compound, symmetry, theory, remark, result
CuIn₂GeO₆, "P-6m2, hexagonal", DFT-PBE, doubtful, unit cell volume (Z = 1) 124.0 Å³
K₂Li₂TeSe, "Pmc2₁, orthorhombic", DFT-PBEsol, -, unit cell volume 308.0 Å³; number of formula units Z 2
Nb₃CN₂, "Amm2, orthorhombic", DFT-r2SCAN, -, unit cell volume (Z = 2) 140.6 Å³; volume per atom 11.72 Å³
MgIn₂O₄, "Cm, monoclinic", DFT-r2SCAN, -, volume of the unit cell 1758 Å³; number of atoms in the cell 140